Computed values

formula; method; remark; result
I4/mcm dinickel boride (101)/Pbam Ru5Si3(010) interface; r2SCAN+rVV10; -; "work of separation 4.17 J/m²; shortest distance across 2.03 Å; contact potential 0.30 eV"
P6_3/mcm pentatitanium trisilicide (10-10)/P4/nmm zirconium silicon sulfide (001) interface; r2SCAN+rVV10; -; "work of separation 2.69 J/m²; shortest distance across 2.46 Å; contact potential -1.12 eV"
P6_3/mmc molybdenum ditelluride (0001)/P2_1/c lanthanum oxyorthosilicate (10-1) interface; r2SCAN+rVV10; -; "work of separation 0.368 J/m²; shortest distance across 3.03 Å; interface dipole -0.0417 eV"
Im-3m Ta(100) on P63mc GaN(10-10); r2SCAN+rVV10; this method failed a lab check: work of separation; work of separation 3.02 J/m²
R-3m Ge4As2Te7(0001)/P-3m1 CaMg2Bi2(0001) interface; r2SCAN+rVV10; -; "work of separation 0.478 J/m²; shortest distance across 2.94 Å; interface dipole 0.227 eV"
P6_3mc aluminum nitride (11-20)/Pbcn bismuth vanadate (010) interface; r2SCAN+rVV10; -; "work of separation 2.12 J/m²; shortest distance across 1.79 Å; interface dipole -1.08 eV"
Fm-3m silver(110)/I4/mcm pentatungsten trisilicide (110) interface; r2SCAN+rVV10; -; "work of separation 2.67 J/m²; shortest distance across 2.68 Å; contact potential -0.397 eV"
Pm-3m potassium magnesium fluoride (110)/I4_1/a SrAu2O4(110) interface; r2SCAN+rVV10; -; "work of separation 0.973 J/m²; shortest distance across 1.90 Å; interface dipole -0.461 eV"